When FeCo3 in Imma is calculated with r²SCAN, the elastic constant (C44) is 66.7 GPa, the elastic constant (C55) is 154 GPa and the elastic constant (C66) is 155 GPa.